Calculated properties

[r2SCAN+rVV10] Cs2CuCmCl6 in Fm-3m: magnitude of the Cm spin magnetic moment with spin-orbit coupling = 6.46 μB